Holes in BiSe<sub>2</sub> (bismuth diselenide) in C2/m was studied in r2SCAN + SOC (remark: The undoped crystal's own electrons and holes change the coefficient by 10 μV/K or more up to 10¹⁸ per cm³ at 600 K and up to 10¹⁹ at 900 K, and the second set's often at heavier doping and lower temperature too. Those values hang on the gap, and on giving electrons and holes the same relaxation time. r2SCAN usually makes a gap too narrow. HSE06 gives these bands a gap of 0.99 eV), where its Seebeck coefficient at 600 K (doping 1e+18 per cm³) equals 668 μV/K, its Seebeck coefficient at 600 K (doping 1e+19 per cm³) equals 483 μV/K, its Seebeck coefficient at 600 K (doping 1e+20 per cm³) equals 299 μV/K and its Seebeck coefficient at 600 K (doping 1e+21 per cm³) equals 143 μV/K. Electrons in HfS<sub>3</sub> (hafnium trisulfide) in P2<sub>1</sub>/m was studied in HSE06 + SOC, where its Seebeck coefficient at 600 K (doping 1e+18 per cm³) equals -588 μV/K, its Seebeck coefficient at 600 K (doping 1e+19 per cm³) equals -390 μV/K, its Seebeck coefficient at 600 K (doping 1e+20 per cm³) equals -193 μV/K and its Seebeck coefficient at 600 K (doping 1e+21 per cm³) equals -62 μV/K. Within r2SCAN + SOC, electrons in In<sub>2</sub>GeSe in I-42d (remark: The undoped crystal's own electrons and holes change the coefficient by 10 μV/K or more up to 10¹⁸ per cm³ at 600 K and up to 10¹⁸ at 900 K, and the second set's often at heavier doping and lower temperature too. Those values hang on the gap, and on giving electrons and holes the same relaxation time. r2SCAN usually makes a gap too narrow. HSE06 gives these bands a gap of 0.43 eV) is found to have a Seebeck coefficient at 600 K (doping 1e+18 per cm³) of -116 μV/K and a Seebeck coefficient at 600 K (doping 1e+19 per cm³) of -67 μV/K. Electrons in SiO<sub>2</sub> (silica) in C222<sub>1</sub> was studied in HSE06 + SOC, where its Seebeck coefficient at 600 K (doping 1e+18 per cm³) equals -506 μV/K, its Seebeck coefficient at 600 K (doping 1e+19 per cm³) equals -310 μV/K and its Seebeck coefficient at 600 K (doping 1e+20 per cm³) equals -132 μV/K. Electrons in TlBa2(OH)7 in C2/c was studied in HSE06 + SOC, where its Seebeck coefficient at 600 K (doping 1e+18 per cm³) equals -499 μV/K, its Seebeck coefficient at 600 K (doping 1e+19 per cm³) equals -304 μV/K and its Seebeck coefficient at 600 K (doping 1e+20 per cm³) equals -130 μV/K. Within HSE06 + SOC, electrons in pseudobrookite-type Ga<sub>2</sub>TiO<sub>5</sub> is found to have a Seebeck coefficient at 600 K (doping 1e+18 per cm³) of -654 μV/K, a Seebeck coefficient at 600 K (doping 1e+19 per cm³) of -457 μV/K, a Seebeck coefficient at 600 K (doping 1e+20 per cm³) of -266 μV/K and a Seebeck coefficient at 600 K (doping 1e+21 per cm³) of -123 μV/K. Electrons in Y<sub>3</sub>InO<sub>6</sub> in R-3 was studied in r2SCAN + SOC, where its Seebeck coefficient at 600 K (doping 1e+18 per cm³) equals -487 μV/K, its Seebeck coefficient at 600 K (doping 1e+19 per cm³) equals -292 μV/K and its Seebeck coefficient at 600 K (doping 1e+20 per cm³) equals -120 μV/K. Holes in Hf<sub>7</sub>TiO<sub>16</sub> in P1 was studied in HSE06 + SOC, where its Seebeck coefficient at 600 K (doping 1e+18 per cm³) equals 746 μV/K, its Seebeck coefficient at 600 K (doping 1e+19 per cm³) equals 548 μV/K, its Seebeck coefficient at 600 K (doping 1e+20 per cm³) equals 353 μV/K and its Seebeck coefficient at 600 K (doping 1e+21 per cm³) equals 175 μV/K.